Simulation summary

compound & symmetry & theory & result \\
\hline
Y3Pt3InSn2 & No. 38 & r2SCAN meta-GGA & energy above hull 0.0 meV/atom; cohesive energy 5.43 eV/atom; states at Fermi level 0.35 per eV per atom; unenhanced Sommerfeld coefficient 7.47 mJ/(mol K²); density 10.28 g/cm³; formation energy with spin-orbit coupling -1.155 eV/atom \\
MgTiCo2 & P4/mmm & r2SCAN meta-GGA & energy above hull 122 meV/atom; cohesive energy 4.05 eV/atom; states at Fermi level 0.26 per eV per atom; unenhanced Sommerfeld coefficient 2.40 mJ/(mol K²); density 6.00 g/cm³ \\
Ta4VMn5 & P4/mmm & r2SCAN meta-GGA & energy above hull 43 meV/atom; cohesive energy 5.37 eV/atom; states at Fermi level 0.38 per eV per atom; unenhanced Sommerfeld coefficient 9.0 mJ/(mol K²); density 12.35 g/cm³; formation energy with spin-orbit coupling -0.117 eV/atom \\
Ca2Fe2O7 & No. 227 & r2SCAN+U & energy above hull 145 meV/atom; states at Fermi level 0.13 per eV per atom; unenhanced Sommerfeld coefficient 3.4 mJ/(mol K²); density 4.13 g/cm³ \\
double perovskite Sr2YIrO6 & No. 225 & r2SCAN meta-GGA & energy above hull 33 meV/atom; cohesive energy 5.76 eV/atom; states at Fermi level 0.28 per eV per atom; unenhanced Sommerfeld coefficient 6.6 mJ/(mol K²); density 6.57 g/cm³; formation energy with spin-orbit coupling -2.586 eV/atom \\
TiSnS2 & No. 156 & r2SCAN+rVV10 & energy above hull 53 meV/atom; cohesive energy 4.76 eV/atom; states at Fermi level 0.59 per eV per atom; unenhanced Sommerfeld coefficient 5.52 mJ/(mol K²); density 4.65 g/cm³; formation energy with spin-orbit coupling -1.119 eV/atom \\
Y3Ni2Si2 & No. 71 & r2SCAN meta-GGA & energy above hull 32 meV/atom; cohesive energy 5.16 eV/atom; states at Fermi level 0.59 per eV per atom; unenhanced Sommerfeld coefficient 9.73 mJ/(mol K²); density 5.19 g/cm³ \\
Ca2MgAu4Ga3 & No. 115 & r2SCAN meta-GGA & energy above hull 31 meV/atom; cohesive energy 3.43 eV/atom; states at Fermi level 0.42 per eV per atom; unenhanced Sommerfeld coefficient 9.9 mJ/(mol K²); density 8.83 g/cm³; formation energy with spin-orbit coupling -0.644 eV/atom \\